r²SCAN gives orthorhombic Fr2Be3S4 (Ibam, no. 72) a conventional cell volume (Z = 4) of 813.2 Å³ and a volume per atom of 22.59 Å³. r²SCAN gives hexagonal Ta2Co3Ga (P63/mmc, no. 194) a conventional cell volume (Z = 2) of 163.0 Å³. GGA-PBEsol gives CuPt-type In0.5Al0.5P a conventional cell volume (hexagonal axes, 12 atoms) of 273.7 Å³. r²SCAN gives YSc2Ge6SbTe12 (P-1) a conventional cell volume of 671.0 Å³ and a number of atoms in the cell of 22. LDA gives rhombohedral CsRb2WO3F3 (R3, no. 146) a conventional cell volume (hexagonal axes) of 547.8 Å³ and a number of formula units Z of 3. GGA-PBEsol gives tetragonal Au2PdCu3 (P4/mmm, no. 123) a conventional cell volume (6 atoms) of 82.70 Å³. PET-OMAD-S (machine-learned potential) predicts that orthorhombic Mg2Ga2PN (Imma, no. 74) has a conventional cell volume (Z = 4) of 391.3 Å³. PET-OMAD-S (machine-learned potential) gives monoclinic Zr4Pt4SiGe3 (Pm, no. 6) a conventional cell volume of 199.1 Å³ and a number of atoms in the cell of 12.